Calculated properties

According to r2SCAN+rVV10, ordered LaTe₀.₅S₀.₅ (No. 166) has a wavelength of the reflectance dip of 520 nm and a R at the reflectance dip of 15 %.
According to r2SCAN meta-GGA, ThPtH (No. 11) has a wavelength of the reflectance dip of 610 nm and a R at the reflectance dip of 42 %.
At the r2SCAN meta-GGA level, ordered CaGa₀.₅Al₀.₅ (No. 123) shows a wavelength of the reflectance dip of 520 nm and a R at the reflectance dip of 49 %.
At the r2SCAN meta-GGA level, SrCaRhCu (No. 38) shows a wavelength of the reflectance dip of 430 nm and a R at the reflectance dip of 43 %.
According to r2SCAN meta-GGA, LaSc₄Ag₅ (No. 123) has a wavelength of the reflectance dip of 540 nm and a R at the reflectance dip of 40 %.
At the r2SCAN meta-GGA level, Ba₂PtAg (No. 38) shows a wavelength of the reflectance dip of 530 nm and a R at the reflectance dip of 38 %.
According to r2SCAN+rVV10, MgSb2 (Immm) has a wavelength of the reflectance dip of 520 nm and a R at the reflectance dip of 62 %.
At the r2SCAN meta-GGA level, Mg₂Ta₂FeCoIr₂ (No. 115) shows a wavelength of the reflectance dip of 700 nm and a R at the reflectance dip of 46 %.
According to r2SCAN meta-GGA, Tm2Os3Ga10 (P4/mbm) has a wavelength of the reflectance dip of 650 nm and a R at the reflectance dip of 45 %.
According to r2SCAN meta-GGA, Ca₃Au₄Al₄ (No. 71) has a wavelength of the reflectance dip of 420 nm and a R at the reflectance dip of 46 %.
According to r2SCAN meta-GGA, TiHg2Cd (P4/mmm) has a wavelength of the reflectance dip of 520 nm and a R at the reflectance dip of 46 %.
At the r2SCAN meta-GGA level, Cu₂ZrIn (No. 194) shows a wavelength of the reflectance dip of 430 nm and a R at the reflectance dip of 45 %.
According to r2SCAN meta-GGA, PdAsS (No. 31) has a wavelength of the reflectance dip of 630 nm and a R at the reflectance dip of 40 %.
At the r2SCAN meta-GGA level, VCuSb (No. 129) shows a wavelength of the reflectance dip of 540 nm and a R at the reflectance dip of 47 %.
According to r2SCAN meta-GGA, Y₄GaC₂S (No. 187) has a wavelength of the reflectance dip of 400 nm and a R at the reflectance dip of 24 %.
According to r2SCAN meta-GGA, V₄MoFe₃ (No. 47) has a wavelength of the reflectance dip of 600 nm and a R at the reflectance dip of 54 %.